DFT results

Calculations on orthorhombic GaIn2Ir2NiTi3 [Amm2, #38] with r2SCAN yield a Ga 4p PDOS per atom integrated over occupied states of 2.5 and an occupied Ga 4p band centre relative to E_F of -3.57 eV.
With r2SCAN+rVV10, we obtain for rhombohedral RhAg6Br12 [R-3, #148] an Ag 4d PDOS per atom integrated over occupied states of 9.8, an occupied Ag 4d band centre relative to E_F of -3.14 eV, a Rh 4d PDOS per atom integrated over occupied states of 7.8, an occupied Rh 4d band centre relative to E_F of -2.57 eV, a Br 4p PDOS per atom integrated over occupied states of 5.4 and an occupied Br 4p band centre relative to E_F of -2.70 eV.
With r2SCAN, we obtain for orthorhombic Ga2Pt3Pd3 [Pmmm, #47] a Pd 4d PDOS per atom integrated over occupied states of 9.2, an occupied Pd 4d band centre relative to E_F of -2.91 eV, a Pt 5d PDOS per atom integrated over occupied states of 9.0, an occupied Pt 5d band centre relative to E_F of -3.14 eV, a Ga 4s PDOS per atom integrated over occupied states of 1.2 and an occupied Ga 4s band centre relative to E_F of -6.56 eV.
With r2SCAN+rVV10, we obtain for triclinic C12H24MnN10O8 [P-1, #2] a N 2p PDOS per atom integrated over occupied states of 3.2, a centre of gravity of the occupied N 2p states with respect to the top of the valence band of -5.15 eV, a H 1s PDOS per atom integrated over occupied states of 0.5 and a centre of gravity of the occupied H 1s states with respect to the top of the valence band of -8.00 eV.
Calculations on orthorhombic MoTaCsO6 [Imma, #74] with r2SCAN yield a Cs 5p PDOS per atom integrated over occupied states of 6.0, a centre of gravity of the occupied Cs 5p states with respect to the top of the valence band of -6.20 eV, a Ta 5d PDOS per atom integrated over occupied states of 2.3, a centre of gravity of the occupied Ta 5d states with respect to the top of the valence band of -3.31 eV, a Mo 4d PDOS per atom integrated over occupied states of 3.3 and a centre of gravity of the occupied Mo 4d states with respect to the top of the valence band of -4.11 eV.
Calculations on tetragonal TiTl2Br5Cl [I4mm, #107] with r2SCAN+rVV10 yield a Tl 6s PDOS per atom integrated over occupied states of 2.0, a centre of gravity of the occupied Tl 6s states with respect to the top of the valence band of -3.46 eV, a Tl 6p PDOS per atom integrated over occupied states of 0.7, a Ti 3d PDOS per atom integrated over occupied states of 2.5, a Br 4p PDOS per atom integrated over occupied states of 5.3 and a centre of gravity of the occupied Br 4p states with respect to the top of the valence band of -1.68 eV.
With r2SCAN, we obtain for orthorhombic Al2Cu3La [Cmcm, #63] a La 5d PDOS per atom integrated over occupied states of 2.2, an occupied La 5d band centre relative to E_F of -2.22 eV, a La 4f PDOS per atom integrated over occupied states of 0.2, an occupied La 4f band centre relative to E_F of -1.82 eV, a Cu 3d PDOS per atom integrated over occupied states of 9.7 and an occupied Cu 3d band centre relative to E_F of -3.38 eV.
With r2SCAN+rVV10, we obtain for tetragonal Au3PtBa2Sb4 [P-4m2, #115] a Sb 5s PDOS per atom integrated over occupied states of 1.8, an occupied Sb 5s band centre relative to E_F of -9.66 eV, a Sb 5p PDOS per atom integrated over occupied states of 3.8 and an occupied Sb 5p band centre relative to E_F of -3.50 eV.
Calculations on Rb2W3O9(TeO3) [P31c] with r2SCAN yield a Te 5p PDOS per atom integrated over occupied states of 1.9, a centre of gravity of the occupied Te 5p states with respect to the top of the valence band of -3.60 eV, an O 2p PDOS per atom integrated over occupied states of 4.9 and a centre of gravity of the occupied O 2p states with respect to the top of the valence band of -2.43 eV.
Calculations on triclinic C22H22N2O6 [P-1, #2] with r2SCAN+rVV10 yield a N 2p PDOS per atom integrated over occupied states of 3.6 and a centre of gravity of the occupied N 2p states with respect to the top of the valence band of -5.19 eV.
Calculations on Ba2CaFeV2F14 [C2/c] with r2SCAN+U yield a Ba 5p PDOS per atom integrated over occupied states of 6.0, a centre of gravity of the occupied Ba 5p states with respect to the top of the valence band of -12.07 eV, a Fe 3d PDOS per atom integrated over occupied states of 6.1, a centre of gravity of the occupied Fe 3d states with respect to the top of the valence band of -3.19 eV, a V 3d PDOS per atom integrated over occupied states of 2.9 and a centre of gravity of the occupied V 3d states with respect to the top of the valence band of -2.80 eV.
With r2SCAN, we obtain for cubic RhSr2 [Fm-3m, #225] a Rh 4d PDOS per atom integrated over occupied states of 9.2 and an occupied Rh 4d band centre relative to E_F of -1.37 eV.
Calculations on monoclinic Y6C2NTe3 [C2/m, #12] with r2SCAN yield an Y 4d PDOS per atom integrated over occupied states of 1.8, an occupied Y 4d band centre relative to E_F of -3.07 eV, a C 2p PDOS per atom integrated over occupied states of 3.4, an occupied C 2p band centre relative to E_F of -2.06 eV, a N 2p PDOS per atom integrated over occupied states of 4.2 and an occupied N 2p band centre relative to E_F of -3.33 eV.
Calculations on monoclinic Au2IrLa4 [C2/m, #12] with r2SCAN yield a La 5d PDOS per atom integrated over occupied states of 2.1, an occupied La 5d band centre relative to E_F of -2.05 eV, a La 4f PDOS per atom integrated over occupied states of 0.2, an occupied La 4f band centre relative to E_F of -2.20 eV, an Ir 5d PDOS per atom integrated over occupied states of 8.0 and an occupied Ir 5d band centre relative to E_F of -2.87 eV.
With r2SCAN, we obtain for orthorhombic IrY2Si [Amm2, #38] an Y 4d PDOS per atom integrated over occupied states of 2.0, an occupied Y 4d band centre relative to E_F of -2.24 eV, an Ir 5d PDOS per atom integrated over occupied states of 8.1, an occupied Ir 5d band centre relative to E_F of -2.84 eV, a Si 3p PDOS per atom integrated over occupied states of 3.1 and an occupied Si 3p band centre relative to E_F of -2.85 eV.
Calculations on monoclinic Ba6Ge2NH [P21/c, #14] with r2SCAN+rVV10 yield a Ba 5p PDOS per atom integrated over occupied states of 6.0, a centre of gravity of the occupied Ba 5p states with respect to the top of the valence band of -13.71 eV, a Ge 4s PDOS per atom integrated over occupied states of 1.7, a centre of gravity of the occupied Ge 4s states with respect to the top of the valence band of -6.89 eV, a Ge 4p PDOS per atom integrated over occupied states of 4.2 and a centre of gravity of the occupied Ge 4p states with respect to the top of the valence band of -0.69 eV.
With r2SCAN, we obtain for cubic BiCoSc [F-43m, #216] a Sc 3d PDOS per atom integrated over occupied states of 1.9, an occupied Sc 3d band centre relative to E_F of -1.77 eV, a Co 3d PDOS per atom integrated over occupied states of 8.0, an occupied Co 3d band centre relative to E_F of -1.66 eV, a Bi 6s PDOS per atom integrated over occupied states of 1.7 and an occupied Bi 6s band centre relative to E_F of -11.47 eV.
Calculations on monoclinic Sn2In8Pd [C2/m, #12] with r2SCAN yield a Sn 5s PDOS per atom integrated over occupied states of 1.4, an occupied Sn 5s band centre relative to E_F of -6.92 eV, a Sn 5p PDOS per atom integrated over occupied states of 2.5 and an occupied Sn 5p band centre relative to E_F of -3.05 eV.
With r2SCAN, we obtain for CoZnSn [Cmcm] a Sn 5p PDOS per atom integrated over occupied states of 3.1 and an occupied Sn 5p band centre relative to E_F of -3.78 eV.
With r2SCAN, we obtain for trigonal Cu2KRb3F9 [P-3m1, #164] a Rb 4p PDOS per atom integrated over occupied states of 6.0, a centre of gravity of the occupied Rb 4p states with respect to the top of the valence band of -8.90 eV, a K 3p PDOS per atom integrated over occupied states of 6.0, a centre of gravity of the occupied K 3p states with respect to the top of the valence band of -11.24 eV, a Cu 3d PDOS per atom integrated over occupied states of 8.9 and a centre of gravity of the occupied Cu 3d states with respect to the top of the valence band of -3.35 eV.
Calculations on Rh6PdPt [C2/m] with r2SCAN yield a Rh 4d PDOS per atom integrated over occupied states of 8.2, an occupied Rh 4d band centre relative to E_F of -2.95 eV, a Pd 4d PDOS per atom integrated over occupied states of 9.1, an occupied Pd 4d band centre relative to E_F of -3.49 eV, a Pt 5d PDOS per atom integrated over occupied states of 8.8 and an occupied Pt 5d band centre relative to E_F of -4.10 eV.
With r2SCAN+U+rVV10, we obtain for monoclinic Fe2PbI8 [C2/m, #12] a Pb 6s PDOS per atom integrated over occupied states of 2.0, a centre of gravity of the occupied Pb 6s states with respect to the top of the valence band of -6.95 eV, a Pb 6p PDOS per atom integrated over occupied states of 1.6, a Fe 3d PDOS per atom integrated over occupied states of 6.1, a centre of gravity of the occupied Fe 3d states with respect to the top of the valence band of -5.50 eV and an I 5p PDOS per atom integrated over occupied states of 5.3.
Calculations on monoclinic C13H15BrO3 [P21, #4] with r2SCAN+rVV10 yield a Br 4p PDOS per atom integrated over occupied states of 5.0 and a centre of gravity of the occupied Br 4p states with respect to the top of the valence band of -2.91 eV.
Calculations on tetragonal Ga4Ir3RuY2 [P-4m2, #115] with r2SCAN yield a Ga 4s PDOS per atom integrated over occupied states of 1.1, an occupied Ga 4s band centre relative to E_F of -7.15 eV, a Ga 4p PDOS per atom integrated over occupied states of 2.1 and an occupied Ga 4p band centre relative to E_F of -3.46 eV.